| compound | space group | system | method | remark | result |
|---|---|---|---|---|---|
| ordered Hf0.5Zr0.5O2 | Pc | scandium substitutional on hafnium neighboring a strontium substitutional on hafnium (ScHf–SrHf), an ordered alloy | HSE | the host may rearrange around Sc_Hf–Sr_Hf(+1) | transition level above valence band (+1/0) 0.66 eV; transition level below conduction band (+1/0) 4.92 eV |
| β-tellurium(IV) oxide | Pbca | interstitial tellurium (Te_i) | DD-RSH-CAM | further charges may be stable | transition level above valence band (+4/+2) 1.46 eV; transition level below conduction band (+4/+2) 2.58 eV; transition level above valence band (+2/0) 2.57 eV; transition level below conduction band (+2/0) 1.48 eV |
| SrZn2As2O8 | P2_1/c | manganese substitutional on zinc (MnZn), site 4e at 0.43 0.07 0.72 | HSE | - | transition level above valence band (+2/+1) 0.42 eV; transition level below conduction band (+2/+1) 4.66 eV |
| zinc-blende gallium monophosphide | - | zinc substitutional on gallium neighboring a gallium-site vacancy (ZnGa–VGa) | HSE | the host may rearrange around Zn_Ga–v_Ga(-2); Zn_Ga–v_Ga can rearrange into a lower defect | transition level above valence band (-2/-3) 1.14 eV; transition level below conduction band (-2/-3) 1.10 eV |
| ordered AgAlTe0.5Se1.5 | C2 | silicon substitutional on aluminum (SiAl) | DD-RSH-CAM | further charges may be stable | transition level above valence band (+1/-1) 2.29 eV; transition level below conduction band (+1/-1) 0.42 eV |
| orthorhombic antiperovskite Sr3SiO | - | nitrogen substitutional on oxygen (NO) | r2SCAN+rVV10 with HSE06 band edges | - | transition level above valence band (0/-1) 0.01 eV; transition level below conduction band (0/-1) 0.70 eV |
| ordered CuGa0.5Al0.5SeS | C2 | selenium-site vacancy (VSe) | HSE | - | transition level above valence band (+2/0) 0.34 eV; transition level below conduction band (+2/0) 1.83 eV; transition level above valence band (0/-1) 1.61 eV; transition level below conduction band (0/-1) 0.56 eV; transition level above valence band (-1/-2) 1.83 eV; transition level below conduction band (-1/-2) 0.34 eV |
| zircon-type lutetium vanadate | - | fluorine substitutional on oxygen (F_O) | HSE | further charges may be stable | transition level above valence band (+1/0) 3.14 eV; transition level below conduction band (+1/0) 1.34 eV |
| Sc2S3 (discandium trisulfide) | C2/m | fluorine substitutional on sulfur (FS), site 4i at 0.26 0 0.76 | r2SCAN with HSE06 band edges | - | transition level above valence band (+1/0) 1.90 eV; transition level below conduction band (+1/0) 0.01 eV |
| tetragonal barium metatitanate | - | oxygen-site vacancy (VO), site 1b at 0.5 0.5 0.04 | HSE | further charges may be stable; By its imaginary polar vibration the perfect crystal would distort at 0 K, and these numbers are for the undistorted form | transition level above valence band (+2/+1) 3.07 eV; transition level below conduction band (+2/+1) 0.28 eV |
| Ga2TeS2 | I4_1md | tellurium-site vacancy (VTe) | r2SCAN+rVV10 with HSE06 band edges | further charges may be stable | transition level above valence band (+2/0) 0.26 eV; transition level below conduction band (+2/0) 2.76 eV; transition level above valence band (0/-1) 1.71 eV; transition level below conduction band (0/-1) 1.31 eV; transition level above valence band (-1/-2) 2.11 eV; transition level below conduction band (-1/-2) 0.90 eV |
| ordered Mg0.25Cd0.75Te | Amm2 | fluorine substitutional on tellurium (FTe), site 2b at 0.5 0 0.12 | HSE | - | transition level above valence band (+1/-1) 1.52 eV; transition level below conduction band (+1/-1) 0.40 eV |
| Nb3AgO8 | Ibam | interstitial silver (Ag_i) | r2SCAN with HSE06 band edges | further charges may be stable | transition level above valence band (+3/+1) 0.23 eV; transition level below conduction band (+3/+1) 2.80 eV |
| AgYSe2 | P2_12_12_1 | interstitial hydrogen atom (H_i) | r2SCAN with HSE06 band edges | - | transition level above valence band (+1/-1) 1.11 eV; transition level below conduction band (+1/-1) 0.94 eV |
| Sc5YN6 | C2/m | carbon substitutional on nitrogen (CN), site 4i at 0.26 0 0.74 | r2SCAN with HSE06 band edges | - | transition level above valence band (0/-1) 0.42 eV; transition level below conduction band (0/-1) 0.53 eV |
| ordered Mg0.75Zn0.25Se | P-43m | aluminum substitutional on zinc (AlZn) | r2SCAN+rVV10 with HSE06 band edges | - | transition level above valence band (+1/0) 3.20 eV; transition level below conduction band (+1/0) 0.05 eV |
| InTm2Na3Se6 | C2/m | europium substitutional on sodium (EuNa), site 4g at 0 0.33 0 | r2SCAN+rVV10 with HSE06 band edges | further charges may be stable; 4f levels left out | transition level above valence band (+2/+1) 0.57 eV; transition level below conduction band (+2/+1) 1.63 eV; transition level above valence band (+1/0) 2.11 eV; transition level below conduction band (+1/0) 0.10 eV |
| ordered Ga0.25Al0.75N | P-43m | gallium-site vacancy (VGa) | HSE | - | transition level above valence band (-2/-3) 3.23 eV; transition level below conduction band (-2/-3) 1.40 eV |
| LiGeBO4 | I-4 | N on O's site | r2SCAN with HSE06 band edges | - | transition level above valence band (0/-1) 3.53 eV; transition level below conduction band (0/-1) 3.25 eV |
| ordered Mg0.5Cd0.25Zn0.25S | I-42m | sulfur-site vacancy (VS) | HSE | - | transition level above valence band (+2/0) 1.84 eV; transition level below conduction band (+2/0) 1.61 eV |
| PbIBr (lead bromoiodide) | Pnma | bromine-site vacancy (VBr) | DD-RSH-CAM | further charges may be stable | transition level above valence band (+1/-1) 2.71 eV; transition level below conduction band (+1/-1) 0.92 eV |
| V2Bi4O11 | P-1 | tin substitutional on bismuth (Sn_Bi), site 2i at 0.26 0.09 0.35 | HSE | - | transition level above valence band (+1/0) 2.44 eV; transition level below conduction band (+1/0) 0.86 eV |
| HfO2 (hafnium(IV) oxide) | Pca2_1 | calcium substitutional on hafnium (CaHf) | DD-RSH-CAM | further charges may be stable | transition level above valence band (0/-2) 1.79 eV; transition level below conduction band (0/-2) 5.39 eV |
| ordered In0.5Al0.5Sb | R3m | interstitial aluminum (Al_i) | r2SCAN+rVV10 with HSE06 band edges | further charges may be stable | transition level above valence band (+1/0) 1.15 eV; transition level below conduction band (+1/0) 0.01 eV |